Simulation summary

## triclinic C16H13BrN2O2 (P-1)
r2SCAN+rVV10 shifted to the HSE06 gap results
energy at which direct absorption first reaches 1 per micrometre: 4.88 eV
calculated E_onset − Eg: 0.04 eV
energy at which direct absorption first reaches 10 per micrometre: 5.11 eV
direct optical absorption coefficient α at λ = 589 nm: 0.00 per μm
theoretical maximum power conversion efficiency of a 0.5 μm thick solar cell from direct absorption: 0.0 %

## ScSbO4 (C2/c)
r2SCAN shifted to the HSE06 gap results
energy at which direct absorption first reaches 1 per micrometre: 4.51 eV
calculated E_onset − Eg: 0.16 eV
energy at which direct absorption first reaches 10 per micrometre: 5.17 eV
direct optical absorption coefficient α at λ = 589 nm: 0.00 per μm
theoretical maximum power conversion efficiency of a 0.5 μm thick solar cell from direct absorption: 0.0 %